At the r2SCAN level, Pd5AgP [P4/mmm] shows an elastic tensor component C11 of 222 GPa, an elastic tensor component C12 of 159 GPa, an elastic tensor component C13 of 124 GPa, an elastic tensor component C33 of 235 GPa, an elastic tensor component C44 of 40.9 GPa and an elastic tensor component C66 of 90.1 GPa. At the r2SCAN level, ZrMoMn [No. 63] shows a maximum local magnetic moment of 2.80 Bohr magnetons, a μ_0M_s of 0.00 T, an unsigned degree of spin polarisation at EF of 0.00 % and a min(E_non-FM) − EFM of -73 meV per magnetic atom. At the r2SCAN+rVV10 level, Cs2SrMnBr6 [No. 225] shows a ΔEf of -2.13 eV atom⁻¹. At the r2SCAN level, Sc4PtAgAu2 [No. 166] shows a shear elastic modulus of 37.8 GPa, a Young's modulus E of 102 GPa, a ν of 0.35, a ρ of 9.54 g/cc, a bulk modulus (K) of 115 GPa and an AU of 0.27. According to PET-OMat-S+D3(BJ) (machine-learned potential), B2PSb [No. 160] has a directionally averaged lattice thermal conductivity κL at 300 K of 110.8 W m-1 K-1, a κph(300 K) perpendicular to the c axis of 142.6 W m-1 K-1 and an isotropic average of the lattice thermal conductivity tensor at 300 K in the absence of isotopic disorder of 128.8 W m-1 K-1. At the LDA level, Al2GeS [No. 122] shows a bulk modulus of 68 GPa. According to r2SCAN, V11W2 [R-3m] has a shear elastic modulus of 67.3 GPa, a Young's modulus E of 179 GPa, a ν of 0.33, a ρ of 8.46 g/cc, a bulk modulus (K) of 178 GPa and an AU of 0.25. At the r2SCAN level, the (001) surface of W2B [I4/mcm] (ending in half a plane of B over 2 W) shows an outward displacement of the outermost B atoms relative to the slab centre of -0.47 angstrom. According to r2SCAN+rVV10, Ba12AgAu5 [No. 12] has a calculated band gap with SOC of 0.00 eV. At the HSE06+BSE level, CBrN [No. 59] shows a binding energy of the lowest Q = 0 exciton of 2.486 eV, a lowest dipole-allowed exciton energy of 4.052 eV and a refractive index at λ = 589 nm from the Bethe–Salpeter equation of 1.776. According to r2SCAN + spin-orbit coupling, ordered Ge0.25Si0.75O2 [No. 154] has a spin splitting of the valence band of 0.00 meV and a SOC-induced conduction-band spin splitting of 0.00 meV. According to PBEsol+SOC, WO3 [Pm-3m] (+1.2% biaxial strain in the (111) plane) has a lowest zone-centre optic mode frequency (negative when imaginary) of -297.6 1/cm. According to r2SCAN, osarsite (OsAsS) [P21/c] has a Bader partial charge averaged over Os sites of 0.37 e, a Bader partial charge averaged over As sites of 0.15 e and a Bader partial charge averaged over S sites of -0.52 e. At the r2SCAN+rVV10 level, KTlBa2I6 [No. 146] shows a calculated lowest direct bandgap including spin-orbit interaction of 3.79 eV. At the r2SCAN level, MoNi2Pt6 [No. 12] shows an imaginary dielectric function ε2 (interband only) at 3 eV of 16 and an imaginary dielectric function ε2 (interband only) at 5 eV of 6.3. At the r2SCAN level, the (121) AuZn4 surface [No. 87] shows a specific surface energy of 0.58 J/m^2.